Calculated properties

Ba5Zr2Ti2NbN10 [P4], wavelength: 1550, thickness: 10 / r2SCAN+rVV10 / redness a*: -3 / yellowness b*: -6 / chroma C*: 6 / share of sunlight that a flat surface absorbs: 76 % / transmittance of daylight through a film 10 nm thick: 77 % / width of the hyperbolic range of photon energy: 0.38 eV